Simulation summary

Task: estimate the MACE-MPA-0 (machine-learned potential) result for CaAl₂HfO₆ in R32.
Answer: cell volume (hexagonal axes) 302.3 Å³ and number of atoms in the cell 30

Task: estimate the PBEsol result for LaHfAs₂ in R-3m.
Answer: cell volume (hexagonal axes, 12 atoms) 277.7 Å³

Q: What does LDA give for zinc-blende ZnS?
A: The cell volume (Z = 4) is 147.8 Å³ and the volume per atom is 18.47 Å³.

Task: estimate the LDA result for SnGeC2 in Cm.
Answer: cell volume 323.2 Å³ and number of atoms in the cell 24

Q: What does SevenNet-l3i5 (machine-learned potential) give for Nb₃W₃Mo₂ in Cmm2?
A: The cell volume is 268.8 Å³, the number of formula units Z is 2 and the volume per atom is 16.80 Å³.

Task: estimate the r²SCAN result for RbSb(AsO4)2 in R-3.
Answer: cell volume (hexagonal axes, 36 atoms) 575.3 Å³

Task: estimate the rigid-ion Morse (force field) result for Zr₂GeSiO₈ in I-4.
Answer: cell volume 246.0 Å³ and number of formula units Z 2

Task: estimate the TM result for W₂Cr₃N₅ in P-6m2.
Answer: cell volume (10 atoms) 90.11 Å³

Task: estimate the r²SCAN result for Fe4CoSiB2 in I4/mcm.
Answer: cell volume (Z = 4) 310.4 Å³

Task: estimate the PBEsol result for PbSnSTe in C2/m.
Answer: cell volume (16 atoms) 448.5 Å³

Task: estimate the PET-OMAD-S (machine-learned potential) result for SrRh₂P₂ in I4/mmm.
Answer: cell volume (10 atoms) 179.1 Å³

Task: estimate the MACE-MPA-0 (machine-learned potential) result for PbZnTe₂ in P-4m2.
Answer: cell volume (4 atoms) 153.7 Å³ and volume per atom 38.44 Å³

Q: What does PBEsol give for Cu2HfSTe2 in C2/m?
A: The cell volume is 533.7 Å³ and the number of formula units Z is 4.

Q: What does r2SCAN+rVV10 give for CeSc₂Br₆ in C2/m?
A: The cell volume (Z = 2) is 514.4 Å³.

Q: What does r²SCAN give for Ta₄Ir₅Ga in Pmmm?
A: The cell volume is 155.4 Å³ and the number of atoms in the cell is 10.

Q: What does r²SCAN give for WGeSn in C2/m?
A: The cell volume (Z = 4) is 207.5 Å³.

Q: What does r²SCAN give for Tm₂NiPd₃In₂ in Pn-3m?
A: The cell volume (Z = 2) is 289.4 Å³ and the volume per atom is 18.09 Å³.

Q: What does r²SCAN give for V₃GeO₈ in Immm?
A: The cell volume is 233.0 Å³, the number of formula units Z is 2 and the volume per atom is 9.710 Å³.

Q: What does PBEsol give for ordered Ta₀.₄Nb₀.₆C in Immm?
A: The cell volume is 219.7 Å³ and the number of atoms in the cell is 20.

Task: estimate the CHGNet 0.3.0 (machine-learned potential) result for Ruddlesden-Popper distrontium stannate in I4/mmm.
Answer: cell volume 215.0 Å³ and number of atoms in the cell 14

Q: What does PET-MAD-S 1.6 (machine-learned potential) give for Sc₂TiZn₃ in P4/mmm?
A: The cell volume (6 atoms) is 104.8 Å³.

Task: estimate the PBEsol result for NaSn₂ in I4/mmm.
Answer: cell volume (Z = 2) 161.6 Å³

Q: What does SG4 give for CuInSb in Fmmm?
A: The cell volume (Z = 8) is 480.5 Å³ and the volume per atom is 20.02 Å³.

Q: What does PBEsol give for In₂Ga₂Al₃As₇ in R3m?
A: The cell volume (hexagonal axes) is 1021 Å³ and the number of atoms in the cell is 42.

Q: What does LDA give for ZrSnS₄ in P2/m?
A: The cell volume (Z = 1) is 127.4 Å³.

Task: estimate the LDA result for WSnS₄ in P-6m2.
Answer: cell volume (6 atoms) 113.1 Å³

Task: estimate the SCAN result for Tl₄PbTe₃ in I4/mcm.
Answer: cell volume (32 atoms) 1049 Å³

Task: estimate the r2SCAN+rVV10 result for La2Zn3P4 in P63/mmc.
Answer: cell volume (Z = 2) 403.7 Å³

Task: estimate the r²SCAN result for Y₂PtTl in Fm-3m.
Answer: cell volume (Z = 4) 382.7 Å³

Task: estimate the r2SCAN+rVV10 result for Ba2GdAlTe5 in P-1.
Answer: cell volume (18 atoms) 641.9 Å³

Task: estimate the PBE result for D019 Ti₃Sn in P6₃/mmc.
Answer: cell volume 144.2 Å³ and number of atoms in the cell 8

Task: estimate the r²SCAN result for Y₄Fe₃PdO₁₂ in P2₁/c.
Answer: cell volume (Z = 2) 456.0 Å³